Computed values

formula & symmetry & theory & result \\
\hline
CrTi$_{2}$F$_{9}$ & C2 & r2SCAN+U+rVV10 & cell volume V (Z = 2) 353.3 Å³ \\
4H-Cu & P6$_{3}$/mmc & LDA & cell volume V 43.58 Å³; number of atoms in the cell 4 \\
Co$_{6}$AsP & C2 & PET-OMat-S (machine-learned potential) & cell volume V 361.9 Å³; number of atoms in the cell 32 \\
WSeS & P-3m1 & r2SCAN+D4 & cell volume V 116.9 Å³; number of formula units Z 2 \\